Calculated properties

Li2CaMoCl8 (P-1) by r²SCAN+U+rVV10 => hole effective mass m_h* at 5° from the (100) normal 9.6 m₀, m_h* (4° from b) 39 m₀
RbFeZrSe3 (P21/m) by r²SCAN+rVV10 => hole effective mass along b 4.8 m₀, hole effective mass at 2° from the a axis 6.2 m₀
K2Cr2TiSe6 (C2/m) by r²SCAN+rVV10 => a-axis hole effective mass 0.63 m₀, hole effective mass along b 0.65 m₀, hole effective mass m_h* normal to the (001) plane 16 m₀
Er2PoS2 (Immm) by r²SCAN+rVV10 => a-axis hole effective mass 0.14 m₀, m_h* (∥ c) 0.88 m₀, hole effective mass along b 1.7 m₀
K2AcPuO6 (P21/c) by r2SCAN => hole mass along an axis tilted 14° from [10−1] 1.8 m₀, hole mass along an axis tilted 21° from [101] 1.9 m₀, hole effective mass along b 2.1 m₀
CuScF5 (C2/c) by r2SCAN => hole effective mass along b 2.5 m₀
CrAsSe (Pca21) by r2SCAN => a-axis hole effective mass 0.49 m₀, m_h* (∥ c) 0.52 m₀, hole effective mass along b 0.56 m₀
TlNpO3(TeO3) (P1) by r2SCAN => hole eff. mass (25° from ab-plane normal) 1.2 m₀, hole mass along an axis tilted 24° from [11−1] 3.2 m₀, m_h* (17° from b) 6.2 m₀